Computed values

crystal, symmetry, system, theory, remark, workfunction [eV]
(111)-oriented In1 Ni4 Y1 surface, No. 216, terminated by 3 Ni over Y, r2SCAN, -, 4.82
NdPS, Pnma, "(100) surface, ending in P over NdS", r2SCAN, -, 3.66
BaSrGa2Si2, P-3m1, "(0001) surface, ending in half a plane of Ba over Ga", r2SCAN, -, 2.12
(001)-oriented As1 Mn1 Ni1 surface, No. 129, -, r2SCAN, -, 3.86
Ca3Ni4In4, I-43m, "(211) surface, ending in Ca (out of CaNiIn) over In", r2SCAN, -, 3.16
(001)-oriented Mn1 Ru1 V2 surface, No. 123, terminated by Ru over V, r2SCAN, -, 4.10
(110)-oriented In1 Zn3 surface, No. 63, 9.7 Å film, LDA, -, 4.25
IrPt, R-3m, "(10-11) surface, 4.7 Å film", r2SCAN, -, 5.56
La2Au, Pnma, "(001) surface, 14.1 Å film", PBEsol, -, 2.63
(114)-oriented Bi2 Sr1 Zn1 surface, No. 139, -, PBEsol, -, 3.69
TiV3O8, Cm, "(010) surface, ending in TiV3O8 over TiV3O8", r2SCAN, -, 4.88
TcNi2, Immm, "(012) surface, no spin", r2SCAN, -, 5.14
(001)-oriented Al3 Mn1 Ni2 surface, No. 123, terminated by Mn over Al, r2SCAN, -, 3.56
(010)-oriented Hf2 Sb1 Sc1 surface, No. 63, -, r2SCAN, -, 2.79
(11-20)-oriented Co1 Ni2 Si3 V3 surface, No. 156, 5.6 Å film, HSE06, -, 4.43
(10-10)-oriented Sc6 Si1 Sn2 surface, No. 189, 13.3 Å film, PBEsol, -, 3.68
(110)-oriented full-Heusler Fe2MnSi surface, -, terminated by Fe2MnSi over Fe2MnSi, r2SCAN, -, 4.71
(110)-oriented Al4 Cu1 Ni5 surface, No. 123, 6.1 Å film, r2SCAN, -, 4.83
(01-15)-oriented Al3 Au1 Hf2 surface, No. 166, -, r2SCAN+rVV10, -, 4.19
(40-1)-oriented Mn3 Pd7 surface, No. 12, -, r2SCAN+rVV10, -, 4.48
Mg6AuGa, -, "(100) film, about 7 Å thick ({110} on the underlying tetragonal axes), with Al for the outermost Mg", PBEsol, -, 4.34
Au1 Mg1 Sr2, -, "film, in (110) orientation,, about 8 Å thick (on the ordered crystal's own axes), with Cu for the outermost Au", v2-sregTM, -, 2.67
(100)-oriented Cr1 Hf1 N1 surface, No. 129, 4.6 Å film, PBEsol+SOC, doubtful, 3.95
(10-10)-oriented Al3 Ti1 Zr2 surface, No. 194, 14.0 Å film, HSE03, -, 3.86
Sr5Ge3, I4/mcm, "(101) surface, ending in Sr over Sr and Ge", r2SCAN, -, 2.19
Ag1 Pd1 Sn2, -, "film, in (11-20) orientation,, about 10 Å thick", BEEF-vdW, -, 4.61
(311)-oriented In2 N1 Y6 surface, No. 225, -, r2SCAN, -, 3.24
Mo1 Re1 S6 Ti1, -, "neutral molybdenum-on-sulfur antisite (Mo_S) (next to 2 Mo and 1 Ti) in a sheet, 27-atom cell", PBEsol, doubtful, 4.92
Mg2Al7, P-31m, (2-1-12) surface, r2SCAN, -, 3.91
VMo2C2, R-3m, (01-15) surface, r2SCAN, -, 4.45
(331)-oriented fluorite-type ScH2 surface, No. 225, -, r2SCAN, -, 2.43
ScAuZnAl, -, "(110) film, about 9 Å thick, with Li for the outermost Zn", rMS-RPBEl, -, 3.07